Calculated properties

We ran r2SCAN+rVV10 on Cs$_{2}$TaI$_{4}$Cl$_{2}$ (C2/m, No. 12) and found that its total magnetic moment is 0.00 μB per formula unit.

When cubic strontium difluoride is calculated with r2SCAN+rVV10, the magnetic moment is 0.00 μB per formula unit.

When Mn$_{7}$Ga (I4/mmm, No. 139) is calculated with BLYP (remark: another spin order may be lower), the magnetic moment is 2.44 μB per formula unit.

We ran rev-vdW-DF2 on potassium trichlorocuprate(I) (Cmcm, No. 63) and found that its total spin moment per formula unit is 0.00 μB.

When YNiSn$_{3}$ (Pbcm, No. 57) is calculated with r2SCAN meta-GGA, the magnetic moment is 0.00 μB per formula unit.

When CsFeSiO$_{4}$ (P6$_{3}$, No. 173) is calculated with r2SCAN+U, the total magnetic moment is 0.00 μB/formula unit.

We ran r2SCAN meta-GGA on CuMg$_{3}$O$_{4}$ (I4/mcm, No. 140) and found that its magnetic moment is 0.00 μB per formula unit.

When Sr$_{2}$FeCrO$_{8}$ (P$\bar{1}$, No. 2) is calculated with r2SCAN meta-GGA, the total magnetic moment per formula unit is 0.00 μB.